Calculated properties

DFT (r2SCAN) gives tetragonal LiTl4F5 (I4/m, no. 87) a unit cell volume of 364.2 Å³ and a number of formula units Z of 2.